First-principles data

Calculations on HfTiSbP (P63mc, No. 186) with r²SCAN yield a C11 of 195 GPa, a C12 of 73.6 GPa, a C13 of 91.7 GPa, a C33 of 210 GPa and a C44 of 117 GPa.
With r²SCAN+rVV10, we obtain for ReTe2 (P-1) a C45 of -0.4 GPa, a C46 of -0.1 GPa and a C56 of -0.2 GPa.
With r²SCAN, we obtain for CoSF (P2/m) a C46 of -0.1 GPa.
Calculations on C8H14N4O (P-1, No. 2) with r²SCAN+rVV10 yield a C11 of 22.8 GPa, a C12 of 6.7 GPa, a C13 of 7.9 GPa, a C22 of 39.6 GPa, a C23 of 6.9 GPa and a C33 of 15.4 GPa.
Calculations on C7H9CuNO7P2 (P-1, No. 2) with r²SCAN+rVV10 yield a C45 of 0.3 GPa, a C46 of -3.8 GPa and a C56 of 5.4 GPa.
With r²SCAN, we obtain for La2CrVS6 (P21/c, No. 14) a C11 of 108 GPa, a C12 of 73.0 GPa, a C13 of 57.6 GPa, a C22 of 133 GPa, a C23 of 63.6 GPa and a C33 of 157 GPa.
Calculations on NiSb3(PO4)6 (R3, No. 146) with r²SCAN+U yield a C11 of 135 GPa, a C12 of 24.5 GPa, a C13 of 53.2 GPa, a C33 of 120 GPa, a C44 of 53.6 GPa and a C14 of -6.1 GPa.
Calculations on KIn5S8 (C2/m, No. 12) with r²SCAN yield a C11 of 91.0 GPa, a C12 of 32.1 GPa, a C13 of 21.5 GPa, a C22 of 99.7 GPa, a C23 of 20.5 GPa and a C33 of 62.4 GPa.
With r²SCAN, we obtain for monoclinic Nb6C5 (C2/m, No. 12) a C44 of 181 GPa, a C55 of 194 GPa, a C66 of 164 GPa, a C15 of -23.2 GPa, a C25 of 25.2 GPa and a C35 of 1.5 GPa.
Calculations on KV2SbO8 (Pnma, No. 62) with r²SCAN yield a C11 of 46.4 GPa, a C12 of 25.8 GPa, a C13 of 10.7 GPa, a C22 of 148 GPa, a C23 of 18.9 GPa and a C33 of 68.5 GPa.
With r²SCAN, we obtain for BaRu(BO3)2 (R-3c, No. 167) a C11 of 225 GPa, a C12 of 116 GPa, a C13 of 81.0 GPa, a C33 of 97.7 GPa, a C44 of 17.2 GPa and a C14 of -7.7 GPa.
With r²SCAN, we obtain for rosenhahnite (Ca3Si3O8(OH)2) a C11 of 172 GPa, a C12 of 26.4 GPa, a C13 of 56.0 GPa, a C22 of 152 GPa, a C23 of 42.4 GPa and a C33 of 190 GPa.
Calculations on strontium germanate (P212121, No. 19) with r²SCAN yield a C44 of 24.0 GPa, a C55 of 31.7 GPa and a C66 of 44.1 GPa.
With r²SCAN, we obtain for Co2Rh3Pt4 (C2/m, No. 12) a C44 of 147 GPa, a C55 of 98.2 GPa, a C66 of 135 GPa, a C15 of 36.0 GPa, a C25 of 19.4 GPa and a C35 of -29.0 GPa.
Calculations on MnP-type palladium monogermanide (Pnma, No. 62) with r²SCAN yield a C44 of 63.2 GPa, a C55 of 84.2 GPa and a C66 of 75.3 GPa.
With r²SCAN+rVV10, we obtain for C2H6MnO6P2 (P-1, No. 2) a C44 of 16.7 GPa, a C55 of 29.9 GPa, a C66 of 31.9 GPa, a C14 of -3.2 GPa, a C15 of -6.2 GPa and a C16 of -8.0 GPa.